Computed values

## Sr2MgAg3As4 (P-4m2)
r²SCAN results
electric field gradient V_zz at Sr: 1.32 ×10²¹ V/m²
EFG asymmetry parameter η at the Sr site: 0.12
Sr NQCC (absolute value): 9.76 MHz
highest pure quadrupole resonance frequency of strontium: 1.63 MHz
electric field gradient V_zz at Mg: -0.12 ×10²¹ V/m²
EFG asymmetry parameter η at the Mg site: 0.00

## Cs4 Ni1 P2 S8 (P-1, no. 2)
r2SCAN+rVV10 results
electric field gradient V_zz at Ni: -17.9 ×10²¹ V/m²
EFG asymmetry parameter η at the Ni site: 0.03
Ni NQCC (absolute value): 70.1 MHz
highest pure quadrupole resonance frequency of nickel: 35.0 MHz
electric field gradient V_zz at P: 2.23 ×10²¹ V/m²
EFG asymmetry parameter η at the P site: 0.98

## Cd1 F8 Mn2 Sr1 (Cmmm, no. 65)
r2SCAN+U results
electric field gradient V_zz at Mn: 4.36 ×10²¹ V/m²
EFG asymmetry parameter η at the Mn site: 0.37
Mn NQCC (absolute value): 34.8 MHz
highest pure quadrupole resonance frequency of manganese: 10.2 MHz

## Cu1 Li4 O6 Os1 (C2, no. 5)
r2SCAN+U results
electric field gradient V_zz at Cu: -16.0 ×10²¹ V/m²
EFG asymmetry parameter η at the Cu site: 0.02
Cu NQCC (absolute value): 84.9 MHz
highest pure quadrupole resonance frequency of copper: 42.5 MHz

## LiTlMoCl6 (C2)
r2SCAN+U+rVV10 results
electric field gradient V_zz at Mo: -13.8 ×10²¹ V/m²
EFG asymmetry parameter η at the Mo site: 0.23
Mo NQCC (absolute value): 7.35 MHz
highest pure quadrupole resonance frequency of molybdenum: 2.18 MHz

## Cu1 Np1 S3 Sr1 (Cmcm, no. 63)
r²SCAN results
electric field gradient V_zz at Sr: -2.88 ×10²¹ V/m²
EFG asymmetry parameter η at the Sr site: 0.98
Sr NQCC (absolute value): 21.2 MHz
highest pure quadrupole resonance frequency of strontium: 3.25 MHz
electric field gradient V_zz at Cu: -1.30 ×10²¹ V/m²
EFG asymmetry parameter η at the Cu site: 0.88

## Ba2 F2 Ge1 Te2 (P-4m2, no. 115)
r2SCAN+rVV10 results
electric field gradient V_zz at Ba: 5.76 ×10²¹ V/m²
EFG asymmetry parameter η at the Ba site: 0.21
Ba NQCC (absolute value): 32.9 MHz
highest pure quadrupole resonance frequency of barium: 16.6 MHz
electric field gradient V_zz at Ge: -1.14 ×10²¹ V/m²
EFG asymmetry parameter η at the Ge site: 0.00

## As1 C1 Nb1 Ti1 (P-6m2, no. 187)
r²SCAN results
electric field gradient V_zz at Ti: 0.24 ×10²¹ V/m²
EFG asymmetry parameter η at the Ti site: 0.00
Ti NQCC (absolute value): 1.40 MHz
highest pure quadrupole resonance frequency of titanium: 0.301 MHz
electric field gradient V_zz at Nb: 0.06 ×10²¹ V/m²
EFG asymmetry parameter η at the Nb site: 0.00

## YInSeS (P-6m2)
r2SCAN+rVV10 results
electric field gradient V_zz at Y: 0.90 ×10²¹ V/m²
EFG asymmetry parameter η at the Y site: 0.00
electric field gradient V_zz at Se: 4.03 ×10²¹ V/m²
EFG asymmetry parameter η at the Se site: 0.00
electric field gradient V_zz at S: 0.87 ×10²¹ V/m²
EFG asymmetry parameter η at the S site: 0.00

## Y3RhPd2In2Sn (Amm2)
r²SCAN results
electric field gradient V_zz at In: -3.72 ×10²¹ V/m²
EFG asymmetry parameter η at the In site: 0.87
In NQCC (absolute value): 69.4 MHz
highest pure quadrupole resonance frequency of indium: 10.8 MHz
electric field gradient V_zz at Sn: -5.05 ×10²¹ V/m²
EFG asymmetry parameter η at the Sn site: 0.37

## Br8 Hg2 Tc1 (C2/m, no. 12)
r2SCAN+rVV10 results
electric field gradient V_zz at Tc: 2.17 ×10²¹ V/m²
EFG asymmetry parameter η at the Tc site: 0.09
Tc NQCC (absolute value): 6.77 MHz
highest pure quadrupole resonance frequency of technetium: 1.13 MHz

## As2 La2 Sc1 (P4/mbm, no. 127)
r2SCAN+rVV10 results
electric field gradient V_zz at La: -8.94 ×10²¹ V/m²
EFG asymmetry parameter η at the La site: 0.85
La NQCC (absolute value): 44.5 MHz
highest pure quadrupole resonance frequency of lanthanum: 8.81 MHz
electric field gradient V_zz at Sc: -0.76 ×10²¹ V/m²
EFG asymmetry parameter η at the Sc site: 0.00